Computed values

[r²SCAN+rVV10] CsKSnS₃ in No. 12: quadrupole coupling size (K) = 1.20 MHz, highest NQR line (K) = 0.623 MHz, field gradient Vzz (Sn) = -14.6 ×10²¹ V/m², field gradient's asymmetry (Sn) = 0.93